Formula & Space group & Case & Theory & Remark & Result \\
\hline
hafnium palladium copper germanide (HfPdCuGe₂) & No. 119 & - & DFT (PBEsol) & - & density of electronic states g(E) within roughly 0.2 eV on either side of the Fermi level 0.263 states/eV per atom \\
hexagonal Fe₃Ge (101̄0) & - & - & DFT (r2SCAN) & - & work function φ 4.65 eV \\
zirconium titanium vanadium carbide (ZrTi₂VC₄) & No. 12 & -3.6% biaxial strain in the (001) plane & DFT (r2SCAN) & - & longest C bond length in the first coordination shell 2.322 Å; strain perpendicular to the (001) plane 2.210 % \\
Y₁₂Fe₆In intermetallic & No. 204 & - & DFT (r2SCAN) & - & magnetic moment on the yttrium atom -0.14 μ_B; magnetic moment on the iron atom 2.26 μ_B \\
double perovskite La₂MgZrO₆ & - & - & DFT (r2SCAN) & - & band gap pressure coefficient 6.5 meV/GPa; theoretical volume deformation potential of the band gap aV -0.96 eV; theoretical logarithmic volume derivative of the minimum direct bandgap -0.85 eV; bulk modulus of elasticity 148 GPa \\
bismuth indium tin selenide (BiInSn₂Se₅) & No. 36 & - & r2SCAN+rVV10 & - & theoretical monolayer bandgap Eg 1.49 eV; theoretical Eg,dir (monolayer) 1.60 eV; theoretical single-layer band gap including spin-orbit interaction 1.16 eV \\
Pd₁₂CuZn₃ intermetallic & No. 123 & - & DFT (r2SCAN) & - & maximum ρλ over the transport axes 8.45 ×10⁻¹⁶ Ω m² \\
F5 H4 Na1 & No. 88 & - & DFT (r2SCAN) & - & H NQCC (absolute value) 0.197 MHz; highest ν_NQR(H) 0.148 MHz \\
potassium nickel sulfide (K₂Ni₃S₄) & No. 70 & p-type transport & r2SCAN+SOC & The undoped crystal's own electrons and holes change the coefficient by 10 μV/K or more up to 10¹⁸ per cm³ at 600 K and up to 10¹⁹ at 900 K, and the second set's often at heavier doping and lower temperature too. Those values, of which some even have their sign reversed, hang on the gap, and on giving electrons and holes the same relaxation time. r2SCAN usually makes a gap too narrow. HSE06 gives these bands a gap of 2.20 eV & thermoelectric power (TEP) at 900 K with doping of 1e+18 per cubic centimetre -273 μV K⁻¹; thermoelectric power (TEP) at 900 K with doping of 1e+19 per cubic centimetre 299 μV K⁻¹; thermoelectric power (TEP) at 900 K with doping of 1e+20 per cubic centimetre 384 μV K⁻¹; thermoelectric power (TEP) at 900 K with doping of 1e+21 per cubic centimetre 189 μV K⁻¹ \\
rubidium silver protactinium selenide (RbAgPaSe₃) & No. 63 & - & r2SCAN+rVV10 & - & average net Bader charge per Rb atom 0.82 e; average net Bader charge per Ag atom 0.15 e; average net Bader charge per Pa atom 2.09 e; average net Bader charge per Se atom -1.02 e \\
magnesium mercury telluride (MgHg₃Te₄) & No. 215 & - & DFT (PBEsol) & - & Hill-averaged shear modulus GH 12.89 GPa; Hill-averaged Young's modulus 34.92 GPa; elastic stiffness constant C11 50.10 GPa; elastic stiffness constant C12 34.88 GPa; elastic stiffness constant C44 18.35 GPa; polycrystalline Poisson's ratio ν (Hill average) 0.354 \\
B4 Ga3 O12 Pr1 & No. 155 & - & DFT (r2SCAN) & - & bulk modulus 191 GPa \\